Calculated properties

At the PBE level, La3AlO6 (P3m1) shows a unit-cell volume (Z = 1) of 149.5 Å³.
According to r²SCAN+U, Cs2Mg3NpF12 (R-3m) has a unit cell volume (hexagonal axes, 54 atoms) of 887.8 Å³.
According to r²SCAN+D3(BJ), Al6Se5S (P3m1) has a unit cell volume of 291.5 Å³ and a number of formula units Z of 1.
At the MACE-MPA-0 (machine-learned potential) level, Zn2Ga (P-3m1) shows a volume of the conventional unit cell (Z = 1) of 49.60 Å³ and a volume per atom of 16.53 Å³.
According to HSEsol, CsTlSn2Se6 (P1) has a unit cell volume (Z = 1) of 321.1 Å³.
At the r2SCAN level, LaN (F-43m) shows a cell volume of 175.8 Å³, a number of formula units Z of 4 and a volume per atom of 21.97 Å³.
According to r2SCAN, NiPd4Ag2 (Cmmm) has a unit cell volume (14 atoms) of 213.1 Å³.
At the r2SCAN level, CaNiAl4 (Cmcm) shows a cell volume V (24 atoms) of 418.3 Å³.
At the HSE06 level, Ga3AlSbP2N (Pmm2) shows a volume of the unit cell (8 atoms) of 152.5 Å³.
At the TM level, strontium telluride (SrTe) (R3m) shows a cell volume (hexagonal axes, 12 atoms) of 445.7 Å³ and a volume per atom of 37.14 Å³.
According to r2SCAN, SrNiO2 (Cmcm) has a conventional cell volume (16 atoms) of 220.8 Å³ and a volume per atom of 13.80 Å³.
At the PET-OMAD-S (machine-learned potential) level, Ba2CaB2Se3S3 (P1) shows a cell volume of 273.7 Å³ and a number of atoms in the cell of 11.
At the r2SCAN level, lanthanum gallium garnet (La3Ga5O12) (Ia-3d) shows a cell volume V of 2030 Å³ and a number of formula units Z of 8.
At the SevenNet-0 (machine-learned potential) level, Mg2ScCrO6 (C2/m) shows a unit cell volume of 214.5 Å³, a number of formula units Z of 2 and a volume per atom of 10.73 Å³.
At the r2SCAN level, La2Ir2AsPO2 (P4mm) shows a conventional cell volume (Z = 1) of 142.2 Å³.
At the r2SCAN level, Nb12In3Sb (Pmmm) shows a volume of the conventional unit cell (Z = 1) of 298.2 Å³.
According to r²SCAN+U, MnPdO4 (Cmmm) has a cell volume V (Z = 2) of 119.0 Å³ and a volume per atom of 9.920 Å³.
According to PET-OMAD-S (machine-learned potential), wurtzite MgS (P63mc) has a unit cell volume (Z = 2) of 90.15 Å³.
According to r²SCAN+D4, rock-salt NaCl (Fm-3m) has a unit cell volume of 171.3 Å³ and a number of formula units Z of 4.
According to r2SCAN, HfTa4C4 (I4/m) has a unit cell volume of 225.4 Å³ and a number of formula units Z of 2.
At the rev-vdW-DF2 level, strontium (Sr) (C2/m) shows a volume of the conventional unit cell of 330.7 Å³ and a number of atoms in the cell of 6.
At the rigid-ion Morse (force field) level, Ba2ZrTiO6 (P4mm) shows a volume of the unit cell of 138.5 Å³ and a number of formula units Z of 1.
According to r2SCAN, HgPt2Se3 (P-3m1) has a unit cell volume (12 atoms) of 258.2 Å³ and a volume per atom of 21.52 Å³.
According to r²SCAN+U+rVV10, K3InV2Cl9 (P-3m1) has a cell volume (15 atoms) of 419.5 Å³ and a volume per atom of 27.97 Å³.
At the r2SCAN level, MgMo2N3 (P63/mmc) shows a volume of the unit cell (Z = 2) of 119.3 Å³.
At the r2SCAN level, Ca2Ir2Si2C (C2/m) shows a unit cell volume of 241.1 Å³, a number of formula units Z of 2 and a volume per atom of 17.22 Å³.
According to r²SCAN+rVV10, Sc2Cr3O12 (P-1) has a volume of the unit cell (Z = 2) of 508.0 Å³.
At the rVV10 level, TiS2Br2 (C2/m) shows a volume of the unit cell (Z = 4) of 487.5 Å³.
According to r2SCAN, CdMgSSe (P-4m2) has a volume of the unit cell of 205.5 Å³ and a number of formula units Z of 2.
According to PBE, perovskite barium stannate has a volume of the conventional unit cell (5 atoms) of 75.27 Å³ and a volume per atom of 15.05 Å³.
According to r2SCAN, indium sulfide (In2S3) (C2/m) has a unit-cell volume (20 atoms) of 478.4 Å³.
According to r²SCAN+U, PuVO3 (P21/c) has a unit-cell volume (Z = 4) of 236.6 Å³ and a volume per atom of 11.83 Å³.